Al₃OsU₂ (P6₃/mmc) by mBEEF (remark: doubtful) => unit cell volume 210.0 Å³, number of formula units Z 2, volume per atom 17.50 Å³
Fe2NF2Cl (Pmmm) by PBEsol (remark: not the ground state) => unit cell volume (Z = 1) 70.00 Å³
KAlSnPbO6 (R3) by mBEEF => unit cell volume (hexagonal axes) 384.8 Å³, number of atoms in the cell 30
LuInNb2O8 (Cm) by r2SCAN => unit cell volume (Z = 2) 349.0 Å³
TiRh2Al3 (P4/mmm) by HSE06 => unit cell volume (6 atoms) 84.48 Å³
FeCsTe₂ (C2/c) by PET-OMat-S (machine-learned potential) => unit cell volume (Z = 4) 628.4 Å³
Zn₄MgO₅ (R3̄m) by MACE-MPA-0 (machine-learned potential) => unit cell volume (hexagonal axes) 302.4 Å³, number of formula units Z 3
C15 Pt₂La (Fd3̄m) by HSEsol => unit cell volume (Z = 8) 462.7 Å³